Calculated properties

Formula & Space group & Method & Result \\
\hline
Rb3V2F9 & R3m & r2SCAN+U & unit cell volume (hexagonal axes) 702.2 Å³; number of atoms in the cell 42 \\
Y2O3 (yttrium oxide) & P42/mcm & PET-MAD-S 1.6 (machine-learned potential) & unit cell volume (Z = 2) 160.0 Å³ \\
MgHgP2S6 & R3 & r2SCAN+rVV10 & unit cell volume (hexagonal axes) 640.8 Å³; number of formula units Z 3 \\
O3-NaTiO2 & R-3m & r²SCAN & unit cell volume (hexagonal axes) 127.4 Å³; number of formula units Z 3 \\